DFT results

When CaSr<sub>2</sub>InO in P4/mmm, #123 is calculated with PBEsol, the unit cell volume is 128.4 Å³ and the number of atoms in the cell is 5.